YPdAg₄ (F4̄3m, #216), constrained to the CaPdAg₄ lattice by BLYP => density of electronic states g(E) within roughly 0.2 eV on either side of the Fermi level 0.692 states/eV per atom
TiS₃ (Cmcm, #63), under biaxial strain of -0.75% in the (010) plane by rVV10 => frequency of the lowest Γ-point optical mode (negative values denote imaginary frequencies) 53.69 cm⁻¹
Ba₃Sr₄Hf₆V₂As₂O₁₇ (I4/mmm, #139), double counting: following, bands: pbesol, kelvin: 600 by PBEsol+DMFT at 600 K, paramagnetic => DMFT-calculated electronic gap of the paramagnet 0.0 eV, DMFT persistent local moment 2.85 Bohr magnetons, DMFT local moment μ_loc (instantaneous) 3.23 Bohr magnetons
Nb₂Ru₅CuB₂ (P4/mbm, #127) by r²SCAN => Nb-4d N(EF) per eV per Nb atom 0.57, Ru-4d N(EF) per eV per Ru atom 0.83, Cu-3d N(EF) per eV per Cu atom 0.66, B-2p N(EF) per eV per B atom 0.10
Co₂₃B₆ (Fm3̄m, #225), V(B) (q = 0), B-rich by r²SCAN => defect formation energy without geometry optimisation 1.67 eV, net magnetic moment change Δμ 2.4 Bohr magnetons
Ta₂₈.₅₇O₇₁.₄₃ glass, V(O), average over sites by HSE (remark: this method failed its lab check; a learned potential made the glass) => transition level (2−/0) above Ev 4.66 eV, transition level (2−/0) below Ec 0.22 eV
RhSbP (P2₁/c, #14) by r²SCAN => energy above hull (E_hull) 0.0 meV/atom, cohesive energy 4.42 eV atom⁻¹, density 7.65 g cm⁻³, ΔHf (incl. SOC) -0.623 eV atom⁻¹
In₂F₃ (C2/m, #12), +1.5% (001) biaxial strain, out-of-plane dimension fixed by HSE => mean nearest-neighbour distance 2.230 Å, distance from fluorine to the closest atom in its first coordination shell 2.157 Å, longest F bond length in the first coordination shell 2.952 Å
BaU2O7 (I41/amd) by r²SCAN+SOC (remark: The holes are so heavy that they may hop rather than move in bands, which the calculation assumes) => intrinsic σ/τ along the a axis at 900 K 5.3e-05 ×10¹⁸ per Ω m s, relaxation-time-normalized electrical conductivity of the undoped crystal parallel to the c axis at 900 K 7.5e-06 ×10¹⁸ per Ω m s
CsSrTiI₆ (P1, #1) by HSE => calculated energy gap 2.4 eV
CsRbAu2 (R-3m) by r²SCAN => net magnetic moment μ 0.0 Bohr magnetons per atom
ScHf₅Zn₆ (Immm, #71) by r²SCAN => reflectance at 450 nm 54 %, reflectance at 550 nm 56 %, reflectance at 633 nm 55 %, reflectance at 650 nm 55 %